Within MS2, C14 Laves phase NbFe2 [P63/mmc] is found to have a spin moment at the Nb site of 0.32 Bohr magnetons and a spin moment at the Fe site of 1.72 Bohr magnetons.